According to r2SCAN meta-GGA, Sc3AgN in P4/mbm has a states at the Fermi level of 0.70 per eV per atom. At the PBEsol+U level, Cu$_{2}$PO$_{4}$ in #2 shows a highest polar longitudinal frequency of 1170 cm-1. At the r2SCAN meta-GGA level, HfNiRhCu in #47 shows a states at the Fermi level per eV per atom of its element (Hf 5d) of 0.21, a states at the Fermi level per eV per atom of its element (Ni 3d) of 0.18, a states at the Fermi level per eV per atom of its element (Rh 4d) of 0.048 and a states at the Fermi level per eV per atom of its element (Cu 3d) of 0.076. At the r2SCAN meta-GGA level, Mg$_{2}$PdIn$_{2}$ in #141 shows an interband ε2 (3 eV) of 6.5 and an interband ε2 (5 eV) of 2.9. According to r2SCAN+rVV10, orthorhombic perovskite BaTiO$_{3}$(010) covered by hexagonal Ru(0001) has a shortest distance across of 2.01 Å and an interface dipole of 1.50 eV. At the SevenNet-0 (machine-learned potential) level, Al$_{3}$BAs$_{4}$ in #38 shows a highest zone-centre vibration of the computed cell of 520.0 cm⁻¹. At the r2SCAN meta-GGA level, a (001)-oriented surface of TaReC in #129 shows a work function of 3.43 eV. At the HSE06 hybrid DFT level, AgAu$_{2}$TaSe$_{4}$ in #111 shows a computed least direct gap of 2.16 eV and a computed band gap with spin-orbit coupling of 1.51 eV. According to r2SCAN+rVV10 and r2SCAN, Ag$_{2}$In$_{2}$SeS$_{3}$ in #5 has an electron Frohlich coupling of 0.322, an electron polaron binding of 9.5 meV, an electron polaron mass of 0.12 m_e, a hole Frohlich coupling of 0.668, a hole polaron binding of 20 meV and a mean longitudinal polar phonon of 30 meV. At the r2SCAN meta-GGA level, HfRh$_{3}$Ge$_{2}$ in #194 shows an elastic constant (C11) of 336 GPa, an elastic constant (C12) of 183 GPa, an elastic constant (C13) of 138 GPa, an elastic constant (C33) of 294 GPa and an elastic constant (C44) of 69.4 GPa. According to r2SCAN+rVV10, Hf$_{3}$Ge$_{2}$ in #127 (strained +6.75% in shear between [001] and [110]) has a density of states within about 0.2 eV of the Fermi level of 0.611 states/eV per atom. According to r2SCAN meta-GGA, Cu$_{2}$HfAl in #194 has a field gradient Vzz (Cu) of -0.10 ×10²¹ V/m², a field gradient's asymmetry (Cu) of 0.00, a quadrupole coupling size (Cu) of 0.508 MHz, a highest NQR line (Cu) of 0.254 MHz, a field gradient Vzz (Hf) of -8.28 ×10²¹ V/m² and a field gradient's asymmetry (Hf) of 0.00. At the CHGNet 0.3.0 (machine-learned potential) level, monoclinic Cu$_{2}$SiS$_{3}$ in #9 shows a volume of 17.8 Å³/atom. According to r2SCAN meta-GGA, Ni$_{3}$Sn$_{4}$ on AlGaN$_{2}$(10$\bar{1}$0) has an interface energy of 1.92 J/m². According to HSE06 hybrid DFT, nitrogen incorporated on the selenium sublattice (NSe) in silicon diselenide (SiSe$_{2}$) in #122 (remark: further charges may be stable) has a transition level above valence band (0/-1) of 0.33 eV and a transition level below conduction band (0/-1) of 2.95 eV. At the r2SCAN meta-GGA level, Mg$_{2}$Ir in #63 shows a shear modulus of 54.5 GPa, a Young's modulus of 140 GPa, a Poisson ratio of 0.29, a density of 8.30 g/cm³, a hydrostatic bulk modulus of 109 GPa and a universal anisotropy index of 0.54. At the r2SCAN+rVV10 shifted to the HSE06 gap level, C$_{4}$H$_{12}$N$_{6}$NiS$_{2}$ in #14 shows a refractive index at 589 nm (along b) of 1.78, a refractive index at 589 nm (at 12° from c) of 1.83 and a refractive index at 589 nm (at 19° from a) of 1.95. According to r2SCAN with spin–orbit coupling, PdSnSe$_{3}$ in #12 (remark: The undoped crystal's own electrons and holes change the coefficient by 10 μV/K or more up to 10¹⁹ per cm³ at 900 K, and the second set's often at heavier doping and lower temperature too. Those values hang on the gap, and on giving electrons and holes the same relaxation time. r2SCAN usually makes a gap too narrow) has a undoped conductivity over relaxation time (best conducting, 600 K) of 0.0024 ×10¹⁸ per Ω m s, a undoped conductivity over relaxation time (best conducting, 900 K) of 0.059 ×10¹⁸ per Ω m s, a undoped conductivity over relaxation time (second, 600 K) of 0.0022 ×10¹⁸ per Ω m s, a undoped conductivity over relaxation time (second, 900 K) of 0.057 ×10¹⁸ per Ω m s, a undoped conductivity over relaxation time (third, 600 K) of 0.0010 ×10¹⁸ per Ω m s and a undoped conductivity over relaxation time (third, 900 K) of 0.026 ×10¹⁸ per Ω m s. According to r2SCAN meta-GGA, ScZrTiIn in #129 has a plasma frequency of 1.73 eV, a rms Fermi velocity of 1.69 ×10⁵ m/s, a resistivity times mean free path of 30.1 ×10⁻¹⁶ Ω m², a lowest plasma frequency of 1.68 eV, a highest plasma frequency of 1.81 eV and a resistivity times mean free path along best axis of 27.2 ×10⁻¹⁶ Ω m². At the r2SCAN+rVV10 level, BaCa$_{2}$Ir in #63 shows a nearest neighbours (Ca–Ir) of 2.95 Å and a nearest neighbours (Ba–Ir) of 3.08 Å. At the r2SCAN+rVV10 level, MoH$_{2}$Br$_{8}$ in #12 shows a hole mass (along b) of 2.0 m_e, a hole mass (at 14° from a) of 2.6 m_e and a hole mass (at 14° from the normal to the ab plane) of 3.7 m_e. According to r2SCAN meta-GGA, V$_{4}$AlC$_{2}$As in #187 has a permittivity at 633 nm (ε1) of 3.7 and a permittivity at 633 nm (ε2) of 20. At the rVV10 level, Ge2TeSe4S2 in C2 (-3% uniaxial strain along [010]) shows a volume of 24.3 Å³/atom. At the HSE06 with spin–orbit coupling level, electrons in HfSeS in P3m1 shows a highest power factor over relaxation time (300 K) of 30 ×10¹⁰ W/(m K² s), a highest power factor over relaxation time (600 K) of 79 ×10¹⁰ W/(m K² s) and a highest power factor over relaxation time (900 K) of 120 ×10¹⁰ W/(m K² s). At the r2SCAN meta-GGA level, oxygen incorporated on the nitrogen sublattice (ON) (site 2 of 3) in Mg$_{3}$CrN$_{4}$ in #31 (sublattice concentration 1/16) shows a net spin moment of the cell of 1 μB and a largest spin moment on one atom of 0.836 μB. At the HSE06 with spin–orbit coupling level, free carriers (electrons) in AgBSe$_{2}$ in #15 shows a Seebeck coefficient at 900 K (doping 1e+18 per cm³) of -710 μV/K, a Seebeck coefficient at 900 K (doping 1e+19 per cm³) of -512 μV/K, a Seebeck coefficient at 900 K (doping 1e+20 per cm³) of -317 μV/K and a Seebeck coefficient at 900 K (doping 1e+21 per cm³) of -141 μV/K. According to r2SCAN+rVV10, V$_{2}$TeSe$_{3}$ in #6 has an exfoliation energy of 23.4 meV/Å², an exfoliation energy of 83 meV/atom, a layer states at Fermi level of 0.28 per eV per atom, a layer step in vacuum level of 0.27 eV and a layer net moment of 2.62 μB per formula unit. According to DFT (PBEsol), RuAgF$_{6}$ in #163 has a bulk modulus of 12 GPa. According to r2SCAN with HSE06 band edges, hydrogen in an interstitial position (H$_{i}$) in yttrium aluminium monoclinic (Y$_{4}$Al$_{2}$O$_{9}$) (remark: further charges may be stable) has a transition level above valence band (+1/-1) of 3.86 eV and a transition level below conduction band (+1/-1) of 2.18 eV. At the r2SCAN with spin–orbit coupling level, free carriers (electrons) in chalcopyrite magnesium germanium arsenide shows a Seebeck coefficient at 300 K (doping 1e+18 per cm³) of -218 μV/K, a Seebeck coefficient at 300 K (doping 1e+19 per cm³) of -88 μV/K, a Seebeck coefficient at 300 K (doping 1e+20 per cm³) of -110 μV/K and a Seebeck coefficient at 300 K (doping 1e+21 per cm³) of -61 μV/K. At the DFT-LDA level, C20H8Br2Mn2O8S2 in P-1 shows a computed band gap of 1.89 eV. According to r2SCAN meta-GGA, ditellurium pentoxide (Te$_{2}$O$_{5}$) in #4 has a strongest Raman line of 779 cm-1, a strongest Raman line percent of area of 33, a strongest Raman line efficiency of 830 ×10⁻⁹ per cm per sr, a total Raman efficiency of 2500 ×10⁻⁹ per cm per sr and a mean electronic permittivity of 4.27.